{"compound": "La2YRhO6", "space_group": "P21/c", "system": "Rh vacancy", "method": "r²SCAN with HSE06 band edges", "remark": "further charges may be stable", "zero-phonon line (ZPL) for electron capture at q = -2 [eV]": 2.76, "Franck–Condon relaxation energy on electron trapping by the -2 charge state [eV]": 0.67, "mean energy of the phonons coupled to electron capture by a center of charge -2 [meV]": 71, "HR factor S, lower limit (e⁻ capture, charge state -2)": 9.5, "classical barrier height Eb for radiationless electron capture at defect charge -2 [eV]": 1.63, "Eem (radiative e⁻ capture, initial charge -2) [eV]": 2.09}
{"compound": "MoSeS", "space_group": "P-3m1", "system": "Se on Mo's site", "method": "r²SCAN+rVV10 with HSE06 band edges", "remark": "further charges may be stable", "zero-phonon transition energy for hole capture by the q = -1 defect [eV]": 0.65, "Franck-Condon shift dFC for capture of a hole by a center of charge -1 [eV]": 0.04, "Eem (radiative h⁺ capture, initial charge -1) [eV]": 0.61, "emission FWHM at 300 K for hole capture in charge state -1 [eV]": 0.11}
{"compound": "tetragonal Ag2GaAlTe4", "space_group": "I-4, #82", "system": "point defect Si_{Ga}", "method": "r²SCAN+rVV10 with HSE06 band edges", "remark": "further charges may be stable", "zero-phonon transition energy for hole capture by the q = -1 defect [eV]": 1.17, "Franck-Condon shift dFC for capture of a hole by a center of charge -1 [eV]": 0.68, "Eem (radiative h⁺ capture, initial charge -1) [eV]": 0.49, "emission FWHM at 300 K for hole capture in charge state -1 [eV]": 0.44}
{"compound": "RuAsTe", "space_group": "P21/c", "system": "As vacancy", "method": "r²SCAN with HSE06 band edges", "remark": "further charges may be stable", "zero-phonon line (ZPL) for electron capture at q = 0 [eV]": 0.89, "Franck–Condon relaxation energy on electron trapping by the 0 charge state [eV]": 0.17, "mean energy of the phonons coupled to electron capture by a center of charge 0 [meV]": 24, "HR factor S, lower limit (e⁻ capture, charge state 0)": 7.3, "classical barrier height Eb for radiationless electron capture at defect charge 0 [eV]": 0.74, "Eem (radiative e⁻ capture, initial charge 0) [eV]": 0.72}
{"compound": "Sn(IO3)4", "space_group": "P-1", "system": "O vacancy, site 2i at 0.27 0.14 0.55", "method": "r²SCAN+rVV10 with HSE06 band edges", "remark": "further charges may be stable", "zero-phonon line (ZPL) for electron capture at q = +2 [eV]": 2.30, "Franck–Condon relaxation energy on electron trapping by the +2 charge state [eV]": 1.36, "mean energy of the phonons coupled to electron capture by a center of charge +2 [meV]": 26, "HR factor S, lower limit (e⁻ capture, charge state +2)": 52.0, "classical barrier height Eb for radiationless electron capture at defect charge +2 [eV]": 0.16, "Eem (radiative e⁻ capture, initial charge +2) [eV]": 0.94}
{"compound": "chalcopyrite cadmium silicon arsenide", "space_group": "I-42d, #122", "system": "point defect O_{As}", "method": "r²SCAN with HSE06 band edges", "zero-phonon line (ZPL) for electron capture at q = 0 [eV]": 0.73, "Franck–Condon relaxation energy on electron trapping by the 0 charge state [eV]": 0.63, "mean energy of the phonons coupled to electron capture by a center of charge 0 [meV]": 14, "HR factor S, lower limit (e⁻ capture, charge state 0)": 45.1, "classical barrier height Eb for radiationless electron capture at defect charge 0 [eV]": 0.00}
{"compound": "cubic MgCd3S4", "space_group": "P-43m, #215", "system": "vanadium incorporated on the magnesium sublattice", "method": "r²SCAN+rVV10 with HSE06 band edges", "zero-phonon transition energy for hole capture by the q = 0 defect [eV]": 2.14, "Franck-Condon shift dFC for capture of a hole by a center of charge 0 [eV]": 0.45, "avg. phonon energy (h⁺ capture at q = 0) [meV]": 33, "lower-bound estimate of the Huang–Rhys parameter S for hole trapping in charge state 0": 13.8, "classical activation barrier to radiationless hole capture at a centre of charge 0 [eV]": 1.57, "Eem (radiative h⁺ capture, initial charge 0) [eV]": 1.69}
{"compound": "monoclinic Al2Si2O7", "space_group": "C2/c, #15", "system": "point defect B_{Si}", "method": "r²SCAN with HSE06 band edges", "remark": "further charges may be stable", "zero-phonon line (ZPL) for electron capture at q = 0 [eV]": 5.29, "mean energy of the phonons coupled to electron capture by a center of charge 0 [meV]": 95, "Eem (radiative e⁻ capture, initial charge 0) [eV]": 4.10}
{"compound": "monoclinic tin(II) hydrogen phosphate", "space_group": "P21/c, #14", "system": "point defect S_{O}, on the 4e position, fractional coordinates 0.49, 0.08, 0.77", "method": "r²SCAN+rVV10 with HSE06 band edges", "zero-phonon line (ZPL) for electron capture at q = +1 [eV]": 3.05, "Franck–Condon relaxation energy on electron trapping by the +1 charge state [eV]": 1.28, "mean energy of the phonons coupled to electron capture by a center of charge +1 [meV]": 79, "classical barrier height Eb for radiationless electron capture at defect charge +1 [eV]": 0.62, "Eem (radiative e⁻ capture, initial charge +1) [eV]": 1.77, "emission FWHM at 300 K for electron capture in charge state +1 [eV]": 0.78}
{"compound": "cubic scandium fluoride", "system": "point defect F_{i}", "method": "r²SCAN with HSE06 band edges", "zero-phonon line (ZPL) for electron capture at q = 0 [eV]": 6.36, "Franck–Condon relaxation energy on electron trapping by the 0 charge state [eV]": 3.04, "mean energy of the phonons coupled to electron capture by a center of charge 0 [meV]": 61, "HR factor S, lower limit (e⁻ capture, charge state 0)": 49.8, "classical barrier height Eb for radiationless electron capture at defect charge 0 [eV]": 0.91, "Eem (radiative e⁻ capture, initial charge 0) [eV]": 3.32}
{"compound": "orthorhombic MgZnSe2", "space_group": "Pna21, #33", "system": "point defect v_{Zn}", "method": "r²SCAN+rVV10 with HSE06 band edges", "remark": "further charges may be stable", "zero-phonon line (ZPL) for electron capture at q = -1 [eV]": 1.58, "Franck–Condon relaxation energy on electron trapping by the -1 charge state [eV]": 0.47, "mean energy of the phonons coupled to electron capture by a center of charge -1 [meV]": 27, "HR factor S, lower limit (e⁻ capture, charge state -1)": 17.6, "classical barrier height Eb for radiationless electron capture at defect charge -1 [eV]": 0.67, "Eem (radiative e⁻ capture, initial charge -1) [eV]": 1.12}
{"compound": "YMo2SbO9", "space_group": "C2/c", "system": "interstitial H", "method": "r²SCAN with HSE06 band edges", "zero-phonon transition energy for hole capture by the q = 0 defect [eV]": 2.81, "Franck-Condon shift dFC for capture of a hole by a center of charge 0 [eV]": 0.88, "avg. phonon energy (h⁺ capture at q = 0) [meV]": 78, "lower-bound estimate of the Huang–Rhys parameter S for hole trapping in charge state 0": 11.2, "classical activation barrier to radiationless hole capture at a centre of charge 0 [eV]": 1.07, "Eem (radiative h⁺ capture, initial charge 0) [eV]": 1.93}
{"compound": "orthorhombic Mg2GeS4", "space_group": "Pnma, #62", "system": "point defect S_{Ge}", "method": "r²SCAN with HSE06 band edges", "zero-phonon line (ZPL) for electron capture at q = +2 [eV]": 1.94, "Franck–Condon relaxation energy on electron trapping by the +2 charge state [eV]": 1.00, "mean energy of the phonons coupled to electron capture by a center of charge +2 [meV]": 38, "HR factor S, lower limit (e⁻ capture, charge state +2)": 26.4, "classical barrier height Eb for radiationless electron capture at defect charge +2 [eV]": 0.22, "Eem (radiative e⁻ capture, initial charge +2) [eV]": 0.94}
{"compound": "monoclinic hexaindium heptasulfide", "space_group": "P21/m, #11", "system": "point defect v_{S}, on the 2e position, fractional coordinates 0.24, 0.25, 0.23", "method": "r²SCAN with HSE06 band edges", "remark": "further charges may be stable", "zero-phonon transition energy for hole capture by the q = +1 defect [eV]": 0.58, "Franck-Condon shift dFC for capture of a hole by a center of charge +1 [eV]": 0.57, "avg. phonon energy (h⁺ capture at q = +1) [meV]": 18, "lower-bound estimate of the Huang–Rhys parameter S for hole trapping in charge state +1": 31.6, "classical activation barrier to radiationless hole capture at a centre of charge +1 [eV]": 0.00}
{"compound": "orthorhombic Na2LuMoO4(PO4)", "space_group": "Ibca, #73", "system": "point defect Lu_{Na}", "method": "r²SCAN with HSE06 band edges", "remark": "further charges may be stable", "zero-phonon transition energy for hole capture by the q = +1 defect [eV]": 4.27, "Franck-Condon shift dFC for capture of a hole by a center of charge +1 [eV]": 1.70, "avg. phonon energy (h⁺ capture at q = +1) [meV]": 60, "classical activation barrier to radiationless hole capture at a centre of charge +1 [eV]": 0.97, "Eem (radiative h⁺ capture, initial charge +1) [eV]": 2.57, "emission FWHM at 300 K for hole capture in charge state +1 [eV]": 0.83}
{"compound": "orthorhombic BaSr3O4", "space_group": "Cmmm, #65", "system": "point defect v_{O}, Wyckoff site 4h, x = 0.26, y = 0, z = 0.5", "method": "r²SCAN with HSE06 band edges", "remark": "further charges may be stable", "zero-phonon transition energy for hole capture by the q = +1 defect [eV]": 2.43, "Franck-Condon shift dFC for capture of a hole by a center of charge +1 [eV]": 0.72, "avg. phonon energy (h⁺ capture at q = +1) [meV]": 39, "lower-bound estimate of the Huang–Rhys parameter S for hole trapping in charge state +1": 18.5, "classical activation barrier to radiationless hole capture at a centre of charge +1 [eV]": 1.02, "Eem (radiative h⁺ capture, initial charge +1) [eV]": 1.71}
{"compound": "BaHfN2", "space_group": "P4/nmm", "system": "interstitial N", "method": "r²SCAN with HSE06 band edges", "remark": "further charges may be stable", "zero-phonon line (ZPL) for electron capture at q = +1 [eV]": 1.18, "Franck–Condon relaxation energy on electron trapping by the +1 charge state [eV]": 0.55, "mean energy of the phonons coupled to electron capture by a center of charge +1 [meV]": 89, "Eem (radiative e⁻ capture, initial charge +1) [eV]": 0.63, "emission FWHM at 300 K for electron capture in charge state +1 [eV]": 0.54}
{"compound": "rutile magnesium fluoride", "system": "point defect Cu_{i}", "method": "r²SCAN with HSE06 band edges", "remark": "further charges may be stable", "zero-phonon line (ZPL) for electron capture at q = +2 [eV]": 6.17, "Franck–Condon relaxation energy on electron trapping by the +2 charge state [eV]": 2.02, "mean energy of the phonons coupled to electron capture by a center of charge +2 [meV]": 60, "HR factor S, lower limit (e⁻ capture, charge state +2)": 34.0, "classical barrier height Eb for radiationless electron capture at defect charge +2 [eV]": 2.13, "Eem (radiative e⁻ capture, initial charge +2) [eV]": 4.15}
{"compound": "calcium metagermanate wollastonite", "system": "point defect La_{Ca}, 2i site at (0.26, 0.43, 0.71)", "method": "r²SCAN with HSE06 band edges", "zero-phonon transition energy for hole capture by the q = 0 defect [eV]": 4.31, "Franck-Condon shift dFC for capture of a hole by a center of charge 0 [eV]": 2.36, "avg. phonon energy (h⁺ capture at q = 0) [meV]": 46, "lower-bound estimate of the Huang–Rhys parameter S for hole trapping in charge state 0": 51.7}
{"compound": "tetragonal Sc2WO6", "space_group": "P42/mnm, #136", "system": "point defect Cl_{O}, 4f site at (0.29, 0.29, 0)", "method": "r²SCAN with HSE06 band edges", "remark": "further charges may be stable", "zero-phonon transition energy for hole capture by the q = 0 defect [eV]": 3.20, "Franck-Condon shift dFC for capture of a hole by a center of charge 0 [eV]": 0.85, "avg. phonon energy (h⁺ capture at q = 0) [meV]": 92, "lower-bound estimate of the Huang–Rhys parameter S for hole trapping in charge state 0": 9.2, "classical activation barrier to radiationless hole capture at a centre of charge 0 [eV]": 1.64, "Eem (radiative h⁺ capture, initial charge 0) [eV]": 2.36}
{"compound": "reidite (zirconium silicate)", "system": "point defect Nb_{Zr}", "method": "r²SCAN with HSE06 band edges", "zero-phonon transition energy for hole capture by the q = 0 defect [eV]": 3.35, "Franck-Condon shift dFC for capture of a hole by a center of charge 0 [eV]": 0.82, "avg. phonon energy (h⁺ capture at q = 0) [meV]": 82, "lower-bound estimate of the Huang–Rhys parameter S for hole trapping in charge state 0": 10.0, "classical activation barrier to radiationless hole capture at a centre of charge 0 [eV]": 1.96, "Eem (radiative h⁺ capture, initial charge 0) [eV]": 2.53}
{"compound": "alpha-strontium cyanamide", "space_group": "Pnma, #62", "system": "point defect v_{Sr}", "method": "r²SCAN with HSE06 band edges", "remark": "further charges may be stable", "zero-phonon line (ZPL) for electron capture at q = -1 [eV]": 2.93, "Franck–Condon relaxation energy on electron trapping by the -1 charge state [eV]": 0.86, "mean energy of the phonons coupled to electron capture by a center of charge -1 [meV]": 52, "HR factor S, lower limit (e⁻ capture, charge state -1)": 16.7, "classical barrier height Eb for radiationless electron capture at defect charge -1 [eV]": 1.24, "Eem (radiative e⁻ capture, initial charge -1) [eV]": 2.07}
{"compound": "orthorhombic Rb2ZnH4", "space_group": "Pnma, #62", "system": "point defect Li_{i}", "method": "r²SCAN with HSE06 band edges", "zero-phonon transition energy for hole capture by the q = 0 defect [eV]": 4.17, "Franck-Condon shift dFC for capture of a hole by a center of charge 0 [eV]": 0.67, "Eem (radiative h⁺ capture, initial charge 0) [eV]": 3.50, "emission FWHM at 300 K for hole capture in charge state 0 [eV]": 0.55}
{"compound": "rutile tin dioxide", "system": "point defect Ca_{Sn}", "method": "r²SCAN with HSE06 band edges", "zero-phonon line (ZPL) for electron capture at q = -1 [eV]": 1.34, "mean energy of the phonons coupled to electron capture by a center of charge -1 [meV]": 52, "classical barrier height Eb for radiationless electron capture at defect charge -1 [eV]": 0.02}